DFT results

We ran r2SCAN on Ag3SF (C2/m) and found that its energy above hull (E_hull) is 10 meV/atom, its E_coh per atom is 3.04 eV atom⁻¹ and its theoretical density is 7.21 g/cm3.
When Cs2PtSb2 (Cmcm) is calculated with r2SCAN+rVV10, the energy above hull (E_hull) is 0.0 meV/atom, the E_coh per atom is 3.26 eV atom⁻¹, the theoretical density is 6.10 g/cm3 and the energy of formation including the spin-orbit interaction is -0.592 eV atom⁻¹.
When monoclinic In2ZnCu2S5 (No. 8) is calculated with r2SCAN, the energy above hull (E_hull) is 12 meV/atom, the E_coh per atom is 3.58 eV atom⁻¹ and the theoretical density is 4.63 g/cm3.
When BiGaV2S6 (P21/m) is calculated with r2SCAN+rVV10, the energy above hull (E_hull) is 38 meV/atom, the E_coh per atom is 4.31 eV atom⁻¹, the theoretical density is 4.65 g/cm3 and the energy of formation including the spin-orbit interaction is -0.890 eV atom⁻¹.